Compound & Symmetry & Functional & Result \\
\hline
Sn3Si4C5Ge2 & #8 & MACE-MPA-0 (machine-learned potential) & cell volume V (28 atoms) 438.3 Å³; volume per atom 15.65 Å³ \\
K2AgInCl6 & Fm-3m & PET-OMAD-S (machine-learned potential) & cell volume V (40 atoms) 1082 Å³ \\
NaCl-type scandium monoantimonide & - & PBEsol & cell volume V 195.5 Å³; number of formula units Z 4 \\
Mg2RuH6 & #225 & PET-MAD-S 1.6 (machine-learned potential) & cell volume V 287.3 Å³; number of atoms in the cell 36 \\
Ga2SbB2P5 & #8 & HSE06 & cell volume V 400.8 Å³; number of formula units Z 2 \\
nickel disilicide & #225 & PBEsol & cell volume V (Z = 4) 158.0 Å³ \\
Ti4Au2SiC2 & #194 & PBEsol & cell volume V 243.4 Å³; number of formula units Z 2 \\
HfNi5 & #65 & r2SCAN & cell volume V (12 atoms) 142.7 Å³ \\